First-principles data

r2SCAN gives cubic Li2PtSi in F-43m a width of the photon-energy interval showing hyperbolic behaviour of 0.00 eV, a CIELAB chroma C*_ab of 27, a CIE 1976 lightness (L*) of 92, a redness (a*) of -3, a b* of 27 and a lowest principal plasma energy of 7.73 eV.